| compound | symmetry | theory | remark | net magnetic moment [μB/formula unit] |
|---|---|---|---|---|
| Pm5Si3 | I4/mcm, #140 | r2SCAN | 4f moments left out; the magnetic order is undecided | 0.43 |
| InZrN2 | R-3m, #166 | PBE | - | 0.00 |
| Mg2TiAl | F222 | PBEsol | doubtful: it relaxed to a cell whose proportions differ from the given one's by over 8% | 0.22 |
| Ti8C3N4 | C2/m | r²SCAN+rVV10 | - | 0.00 |
| Ti2CrN3 | Immm, #71 | optB86b-vdW | - | 1.85 |
| InSi2Sb | I4/mmm, #139 | r²SCAN+rVV10 | - | 0.00 |
| SrSn3(PO4)4 | P21 | PBEsol | - | 0.00 |
| Na3Li2Cu3Ti4O12 | Cmcm | r²SCAN+U | - | 0.00 |
| BeWO4 | F-43m, #216 | HSEsol | - | 0.00 |
| Ba2ZnTeO6 | C2/m | r²SCANh | - | 0.00 |
| NiIr2 | C2/m, #12 | r2SCAN | - | 0.00 |
| FeCo2Pt | P4/mmm, #123 | PBE | - | 6.6 |